Calculated properties

DFT (r2SCAN) predicts that Ga<sub>3</sub>Ge<sub>5</sub>Zn<sub>2</sub> [P-3m1, #164] has a total spin moment per formula unit of 0.00 μB.

DFT (r2SCAN) gives H<sub>5</sub>IrTh [Pmc2<sub>1</sub>, #26] a magnetic moment of 0.00 μB per formula unit.

DFT (r2SCAN) predicts that Co<sub>2</sub>MnSe<sub>4</sub>Zn [P-42m, #111] (remark: doubtful: the cells may be in different spin or electronic states, so their differences needn't come from the stated change; another spin order may be lower) has a net magnetic moment per formula unit of 10.93 μB.

PBEsol+SOC gives Fe2In3 [P-3m1] (remark: another spin order may be lower) a total spin moment of 4.24 μB per formula unit.